Calculated properties

| Compound | Symmetry | Case | Theory | Result |
|---|---|---|---|---|
| orthorhombic cesium erbium cadmium telluride CsErCdTe3 | No. 63 | V_Cd | r2SCAN+rVV10 with HSE06 band edges | number of unpaired electrons per defect of charge 0 0.00; number of unpaired electrons per defect of charge -1 1; number of unpaired electrons per defect of charge -2 0.00 |
| Ba4In2Te2S5 | P4/mbm | - | r2SCAN+rVV10 and r2SCAN | phonon frequency ω of the mode with the highest Raman intensity 164 cm^-1; % of total integrated Raman intensity in the dominant peak 16; Raman scattering efficiency S of the strongest mode 750 ×10⁻⁹ per cm per sr; differential Raman cross section per unit volume summed over all lines 4700 ×10⁻⁹ per cm per sr; orientationally averaged clamped-ion permittivity 5.83 |
| monoclinic CaCu(SeO3)2 | No. 15 | evaluated at temperature T = 300 K | r²SCAN | median phonon mean free path for heat conduction 14 nm; median phonon group velocity (heat-carrying modes) 2.3 km/s; median heat-carrier lifetime 5.8 ps |
| (001) orthorhombic lanthanum nickel germanide La3Ni3Ge2 surface | No. 63 | film thickness 7.9 Å | r²SCAN | work function 3.2 eV |
| cubic Zr6ZnBi intermetallic | No. 200 | - | r²SCAN | ε_2^inter(3 eV) 11; ε_2^inter(5 eV) 9.2 |
| film of rhombohedral CuAlO2(01-12) on CsBr(110) | - | - | r2SCAN+rVV10 | interfacial work of separation 0.591 J m⁻²; minimum distance across the interface d_min 2.84 Å; interface dipole barrier 1.08 eV |
| orthorhombic beryllium rhodium oxide BeRh2O4 | No. 62 | - | Boltzmann equation in r2SCAN+U | coherence fraction κ_C/κ_L at 300 K (r2SCAN+U, BTE) 0.36 %; κ_lat anisotropy ratio (max/min) at 300 K from BTE calculations using r2SCAN with a Hubbard U correction 1.20; lowest directional κ_L at 300 K (r²SCAN+U) 62.3 W/(m·K); mean relative phonon linewidth at 300 K (BTE, r2SCAN+U) 0.34 %; r2SCAN+U BTE lattice thermal conductivity κ_lat at 300 K, averaged over x, y and z 67.43 W/(m·K) |
| ZnCdHgSe2Te | Cm | - | r2SCAN+rVV10 | average volume per atom 28 A^3/atom |